First-principles data

When Ba₂TeCl₂ (P3̄m1) is calculated with r²SCAN, the r²SCAN bandgap excluding SOC is 3.28 eV. We ran r²SCAN on PtSO₄ (P4₂/m) and found that its r²SCAN bandgap excluding SOC is 2.64 eV. We ran r²SCAN on LaSe₂F (P1̄) and found that its r²SCAN bandgap excluding SOC is 1.15 eV. We ran r²SCAN on AlPS₄ (P222) and found that its r²SCAN bandgap excluding SOC is 2.89 eV. We ran r²SCAN on K₃LuF₆ (C2/m) and found that its r²SCAN bandgap excluding SOC is 6.00 eV. When C₄H₁₆B₅NO₁₁ (P1) is calculated with r²SCAN, the r²SCAN bandgap excluding SOC is 6.17 eV. When C₁₀H₅ClO₃ (P1̄) is calculated with r²SCAN, the r²SCAN bandgap excluding SOC is 2.78 eV. We ran r²SCAN on KTlS (P2₁/m) and found that its r²SCAN bandgap excluding SOC is 1.89 eV. We ran r²SCAN on C₅H₉CdClN₂S₃ (P1̄) and found that its r²SCAN bandgap excluding SOC is 4.19 eV. We ran r²SCAN on C₉H₉NO₅S (P1̄) and found that its r²SCAN bandgap excluding SOC is 2.77 eV. We ran r²SCAN on Rb₂GeO₃ (P2₁/c) and found that its r²SCAN bandgap excluding SOC is 3.77 eV. We ran r²SCAN on C₂H₈AuBrN₄S₂ (C2/c) and found that its r²SCAN bandgap excluding SOC is 3.21 eV. When YTiO₃F (C2/m) is calculated with r²SCAN, the r²SCAN bandgap excluding SOC is 3.97 eV. We ran r²SCAN on LiBaP (P6̄m2) and found that its r²SCAN bandgap excluding SOC is 1.06 eV. We ran r²SCAN on MgTiN₂ (Pnma) and found that its r²SCAN bandgap excluding SOC is 0.93 eV. We ran r²SCAN on NaSnO(AsO₄) (C2/c) and found that its r²SCAN bandgap excluding SOC is 3.02 eV. When TlAg₂InTe₄ (I4̄) is calculated with r²SCAN, the r²SCAN bandgap excluding SOC is 0.08 eV. We ran r²SCAN on Na₂HfBr₆ (P3̄1m) and found that its r²SCAN bandgap excluding SOC is 3.66 eV. When KSn₂Br₅ (I4/mcm) is calculated with r²SCAN, the r²SCAN bandgap excluding SOC is 2.52 eV. When K₃LiBe₂H₈ (P3̄m1) is calculated with r²SCAN, the r²SCAN bandgap excluding SOC is 5.10 eV. When C₁₃H₂₂O (P1̄) is calculated with r²SCAN, the r²SCAN bandgap excluding SOC is 5.00 eV.